Calculated properties

r²SCAN+rVV10 with HSE06 band edges gives H at an interstitial site in B1 lead monoselenide (in the growth environment that most promotes this defect) a formation energy in the +1 charge state with the Fermi level at the valence band maximum of 1.31 eV and a formation energy in the -1 charge state with the Fermi level at the valence band maximum of 2.49 eV.

r2SCAN meta-GGA predicts that Sr2Cu3ZnSb4 in P-4m2 has a main component Vzz of the EFG tensor at Sr of 1.72 ×10²¹ V/m², a Sr quadrupolar asymmetry parameter ηQ of 0.47, a magnitude of e²qQ/h at the Sr site of 12.7 MHz, a highest pure quadrupole resonance frequency of strontium of 2.08 MHz, a main component Vzz of the EFG tensor at Zn of -1.27 ×10²¹ V/m² and a Zn quadrupolar asymmetry parameter ηQ of 0.00.